{"compound": "TaZr2Si2", "space_group": "P4/mbm", "method": "r2SCAN", "net magnetic moment μ [μ_B/atom]": 0.00}
{"compound": "Fe4USi4", "space_group": "I4/m", "method": "HISS", "remark": "not the ground state", "net magnetic moment μ [μ_B/atom]": 0.25}
{"compound": "C12H36Br2P4Tc", "space_group": "I-42m", "system": "pressurized to 3 GPa", "method": "rVV10", "net magnetic moment μ [μ_B/atom]": 0.02}
{"compound": "NaOs(PO4)2", "space_group": "C2/m", "method": "r2SCAN", "net magnetic moment μ [μ_B/atom]": 0.00}